We ran DFT-PBEsol on TiSi2O6 in C222 and found that its volume of the unit cell is 281.2 Å³ and its number of formula units Z is 2. When PtAu4Cu3 in Pmmm, No. 47 is calculated with hybrid DFT (HSE06), the cell volume V (Z = 1) is 122.2 Å³. We ran MS0 on MgZr2N in C2/m, No. 12 (remark: doubtful) and found that its volume of the conventional unit cell is 144.4 Å³, its number of formula units Z is 2 and its volume per atom is 18.04 Å³. When alpha-zinc pyrovanadate is calculated with SevenNet-0+D3(BJ) (machine-learned potential), the cell volume is 591.0 Å³, the number of atoms in the cell is 44 and the volume per atom is 13.43 Å³. We ran DFT-PBEsol on Co2VSi3 in P-4m2, No. 115 and found that its unit cell volume is 76.75 Å³ and its number of formula units Z is 1. When hexagonal ZrO in P-62m is calculated with DFT (r2SCAN), the conventional cell volume (Z = 3) is 77.21 Å³. We ran DFT (r2SCAN) on HfTaO4 in P-421m, No. 113 and found that its unit cell volume is 145.6 Å³ and its number of formula units Z is 2. When Cu4SeS3 in Pmn21, No. 31 is calculated with DFT (r2SCAN), the volume of the unit cell is 286.6 Å³ and the number of formula units Z is 2. When UNiSb in P63/mmc, No. 194 is calculated with DFT (r2SCAN) (remark: doubtful: this method may have relaxed the cell to another structure than the given one), the cell volume V is 115.6 Å³, the number of formula units Z is 2 and the volume per atom is 19.27 Å³. When Co3GeAl2 in P4/mmm, No. 123 is calculated with PET-OMat-S (machine-learned potential), the unit cell volume is 71.09 Å³ and the number of formula units Z is 1. When K2Zn3Se4 in Ibam, No. 72 is calculated with r2SCAN+rVV10, the unit cell volume is 903.6 Å³, the number of atoms in the cell is 36 and the volume per atom is 25.10 Å³. We ran DFT-PBE on Gd2O3 in Ia-3 and found that its unit cell volume is 1280 Å³ and its number of formula units Z is 16. We ran TM on rock-salt indium nitride and found that its unit cell volume is 101.3 Å³ and its number of formula units Z is 4. We ran r2SCAN+rVV10 on CsYSnCl6 in P312, No. 149 and found that its volume of the conventional unit cell (Z = 1) is 325.8 Å³. We ran DFT (r2SCAN) on CuGeAsTe in Pmn21, No. 31 and found that its cell volume (8 atoms) is 194.6 Å³. When 2H-silicon carbide is calculated with PET-OMat-S (machine-learned potential), the conventional cell volume (Z = 2) is 42.01 Å³. When C6H14Cl4CoN2 in P21/c, No. 14 is calculated with HSE06+D3, the unit-cell volume (108 atoms) is 1163 Å³. When BaSrTi2O6 in Cm is calculated with DFT-PBEsol, the cell volume (20 atoms) is 246.5 Å³ and the volume per atom is 12.32 Å³. When CoFe in Pm-3m, No. 221 is calculated with MACE-MPA-0 (machine-learned potential) (remark: doubtful: the cells may differ in a second way, such as a distortion that only some of them made, so their differences needn't come from the stated change), the volume of the conventional unit cell is 23.32 Å³, the number of formula units Z is 1 and the volume per atom is 11.66 Å³. When Cs2ZrBrI5 in I4mm is calculated with PET-OMAD-S (machine-learned potential), the cell volume is 744.9 Å³ and the number of formula units Z is 2. When Heusler Co2FeGe in Fm-3m, No. 225 is calculated with vdW-DF-cx, the volume of the conventional unit cell is 181.8 Å³ and the number of atoms in the cell is 16. We ran optB88-vdW on CoPt3 in Pm-3m, No. 221 and found that its conventional cell volume is 58.95 Å³, its number of atoms in the cell is 4 and its volume per atom is 14.74 Å³. When AsSbSe2Te in R3m, No. 160 is calculated with PBE+D3(BJ), the cell volume (hexagonal axes, 15 atoms) is 385.3 Å³. When orthorhombic perovskite MgTiO3 in Pnma is calculated with rigid-ion Morse (force field), the unit cell volume is 201.6 Å³ and the number of formula units Z is 4. We ran AM05 on Ba2YS3 in P-3m1, No. 164 and found that its unit cell volume (6 atoms) is 163.8 Å³. We ran SevenNet-0 (machine-learned potential) on PdAu8Zn6 in R-3, No. 148 and found that its unit cell volume (hexagonal axes) is 799.0 Å³ and its number of formula units Z is 3. When rock-salt lanthanum phosphide in Fm-3m, No. 225 is calculated with DFT (LDA), the cell volume (8 atoms) is 209.4 Å³. When Zr6Co4AgAu in I4/mmm is calculated with DFT-PBEsol, the unit cell volume is 400.6 Å³ and the number of formula units Z is 2. When SrAg3Al2 in P6/mmm is calculated with DFT (r2SCAN), the conventional cell volume is 123.9 Å³ and the number of atoms in the cell is 6. We ran PET-OMat-S+D3(BJ) (machine-learned potential) on InGa4As4Sb in R3m and found that its unit cell volume (hexagonal axes, 30 atoms) is 757.3 Å³. We ran DFT (LDA) on Cd3Zn4Te7 in R3m and found that its unit cell volume (hexagonal axes, 42 atoms) is 1257 Å³. We ran DFT (r2SCAN) on KAg2 in P63/mmc, No. 194 and found that its unit-cell volume (12 atoms) is 289.1 Å³.